We ran HSE06 on Cu₂CdSnSe₂S₂ [C2] and found that its calculated VBM–CBM gap is 0.86 eV.

We ran HSE06 on Sr₃Ni₂O₆ [R-3c] and found that its calculated VBM–CBM gap is 2.91 eV.